| crystal | symmetry | case | functional | remark | result |
|---|---|---|---|---|---|
| α-NaFeO2-type HfSrN2 | - | holes | r2SCAN + SOC | The undoped crystal's own electrons and holes change the coefficient by 10 μV/K or more up to 10¹⁸ per cm³ at 600 K and up to 10¹⁹ at 900 K, and the second set's often at heavier doping and lower temperature too. Those values, of which some even have their sign reversed, hang on the gap, and on giving electrons and holes the same relaxation time. r2SCAN usually makes a gap too narrow. HSE06 gives these bands a gap of 1.13 eV | S at carrier concentration 1e+18 cm⁻³ and T = 600 K 501 μV K⁻¹; S at carrier concentration 1e+19 cm⁻³ and T = 600 K 367 μV K⁻¹; S at carrier concentration 1e+20 cm⁻³ and T = 600 K 197 μV K⁻¹; S at carrier concentration 1e+21 cm⁻³ and T = 600 K 98 μV K⁻¹ |
| RbAl(NH2)4 | P4/n | electrons | HSE06 + SOC | - | S at carrier concentration 1e+18 cm⁻³ and T = 600 K -474 μV K⁻¹; S at carrier concentration 1e+19 cm⁻³ and T = 600 K -279 μV K⁻¹; S at carrier concentration 1e+20 cm⁻³ and T = 600 K -111 μV K⁻¹ |